MgSiO3 (P-1); a fit to the RPA's screening (on r2SCAN's bands); inverse range of the dielectric screening: 1.44 Å⁻¹
triclinic FP$_{5}$Sr$_{8}$ (#1); a fit to the RPA's screening (on r2SCAN's bands); inverse range of the dielectric screening: 1.19 Å⁻¹
tetragonal AgAl$_{3}$As$_{2}$Te$_{2}$ (#115); a fit to the RPA's screening (on r2SCAN's bands); inverse range of the dielectric screening: 1.17 Å⁻¹
tetragonal Ga$_{2}$GeTe (#122); a fit to the RPA's screening (on r2SCAN's bands); inverse range of the dielectric screening: 1.15 Å⁻¹
orthorhombic O$_{2}$Sr (#71); a fit to the RPA's screening (on r2SCAN's bands); inverse range of the dielectric screening: 1.41 Å⁻¹
orthorhombic Cd$_{5}$I$_{4}$P$_{2}$ (#21); a fit to the RPA's screening (on r2SCAN's bands); inverse range of the dielectric screening: 1.15 Å⁻¹
trigonal CdMg$_{4}$Se$_{5}$ (#156); a fit to the RPA's screening (on r2SCAN's bands); inverse range of the dielectric screening: 1.14 Å⁻¹
BaW2O7 (C2/c); a fit to the RPA's screening (on r2SCAN's bands); inverse range of the dielectric screening: 1.38 Å⁻¹